tetragonal ordered Cd0.25Hg0.75Te in I-42m, no. 121 by HSE => cell volume V 564.2 Å³, number of atoms in the cell 16, volume per atom 35.26 Å³